Rh3AuAl4 [P4/mmm, tetragonal] / PBEsol / volume of the conventional unit cell 110.6 Å³ / number of formula units Z 1
Sm2CoNiO6 [P21/c] / PBE+U / unit cell volume 225.8 Å³ / number of atoms in the cell 20